Simulation summary

| compound | space group | method | result |
|---|---|---|---|
| Y3Pd5 | P-62m, no. 189 | r2SCAN | conventional cell volume 161.2 Å³; number of atoms in the cell 8 |
| Ga | Cmcm | LDA | conventional cell volume (4 atoms) 70.17 Å³ |
| Ag2HgGeSSe3 | Cm, no. 8 | PET-OMAD-S (machine-learned potential) | conventional cell volume (16 atoms) 398.4 Å³ |
| Ag2In | Cmcm, no. 63 | HSE06 | conventional cell volume 231.1 Å³; number of formula units Z 4; volume per atom 19.26 Å³ |